Calculated properties

HSE06 run on tetragonal Zn₂SnSe₄ (zinc tin selenide) (I-4), Li(Zn) center, Wyckoff position 2a (0, 0, 0) finished: E(0/-) - E_VBM = 0.07 eV, E_CBM - E(0/-) = 1.70 eV
DD-RSH-CAM run on cubic F₁₀KY₃, V(F) center, 48h site at (0, 0.17, 0.17) (remark: further charges may be stable) finished: E(+/0) - E_VBM = 10.30 eV, E_CBM - E(+/0) = 2.56 eV, E(0/-) - E_VBM = 11.04 eV, E_CBM - E(0/-) = 1.82 eV
r2SCAN run on wurtzite GaN (P63mc), C on N's site next to In on Ga's site finished: E(0/-) - E_VBM = 0.62 eV
r2SCAN with HSE06 band edges run on tetragonal Bi₂BrO₄Tb (P4/mmm), N(O) center (remark: 4f levels left out) finished: E(3+/2+) - E_VBM = 0.93 eV, E_CBM - E(3+/2+) = 1.34 eV, E(0/-) - E_VBM = 1.26 eV, E_CBM - E(0/-) = 1.02 eV
HSE06 run on stannite CuGaSe₄Zn₂, F(Se) center finished: E(+/-) - E_VBM = 1.45 eV, E_CBM - E(+/-) = 0.35 eV
r2SCAN run on ordered Hf₀.₅Zr₀.₅O₂ (Pc), Al(Zr)-Mg(Hf) associate, ordered alloy structure (remark: the host may rearrange around Al_Zr–Mg_Hf(-1); Al_Zr–Mg_Hf can rearrange into a lower defect) finished: E(-/3-) - E_VBM = 0.70 eV
HSE06 run on zinc-blende gallium arsenide (F-43m), As(Ga)-Si(Ga) associate (remark: the host may rearrange around As_Ga–Si_Ga(-1); at or just beyond a band edge in HSE06) finished: E(+/-) - E_VBM = 1.35 eV, E_CBM - E(+/-) = 0.00 eV
HSE06 run on orthorhombic In₂TiO₅ (indium titanate) (Pnma), V(In) center, multiplicity 4, Wyckoff letter c, fractional position 0.1, 0.25, 0.08 (remark: further charges may be stable) finished: E(-/3-) - E_VBM = 1.92 eV, E_CBM - E(-/3-) = 1.77 eV
r2SCAN run on 4H-SiC (P63mc), P on C's site next to interstitial C (remark: P_C–C_i(+3) has rearranged away from the named sites) finished: E(3+/2+) - E_VBM = 0.00 eV
r2SCAN+rVV10 with HSE06 band edges run on La4N2Se3 (C2/c), interstitial Se finished: E(2+/0) - E_VBM = 0.78 eV, E_CBM - E(2+/0) = 1.61 eV, E(0/2-) - E_VBM = 1.66 eV, E_CBM - E(0/2-) = 0.73 eV
r2SCAN+rVV10 with HSE06 band edges run on orthorhombic ordered Mg₀.₇₅Hg₀.₂₅Se (Pmn2₁), V(Se) center, Wyckoff position 2a (0, 0.18, 0.37) (remark: further charges may be stable) finished: E(2+/0) - E_VBM = 1.22 eV, E_CBM - E(2+/0) = 1.35 eV
HSE06 run on monoclinic Al₂Te₅ (aluminum telluride) (C2/m), V(Te) center, 4i site at (0.41, 0, 0.12) finished: E(0/2-) - E_VBM = 0.99 eV, E_CBM - E(0/2-) = 0.44 eV
HSE06 run on tetragonal BCaN₃Sr₂ (P4/mmm), La(Ca) center finished: E(+/0) - E_VBM = 1.70 eV, E_CBM - E(+/0) = 0.00 eV
HSE06 run on monoclinic Sr₃W₂O₉ (strontium tungsten oxide) (C2/c), W(Sr) center, Wyckoff 4e, x = 0, y = 0.24, z = 0.25 finished: E(4+/3+) - E_VBM = 3.12 eV, E_CBM - E(4+/3+) = 1.17 eV
r2SCAN with HSE06 band edges run on alpha-strontium metasilicate (C2/c), Al(Si) center, frac. coords [0.12, 0.46, 0.25], Wyckoff symbol 8f (remark: further charges may be stable) finished: E(0/-) - E_VBM = 2.15 eV, E_CBM - E(0/-) = 4.27 eV
DD-RSH-CAM run on monoclinic calcium gallate, V(O) center, Wyckoff 4e, x = 0.03, y = 0.53, z = 0.82 (remark: further charges may be stable) finished: E(2+/0) - E_VBM = 4.13 eV, E_CBM - E(2+/0) = 2.67 eV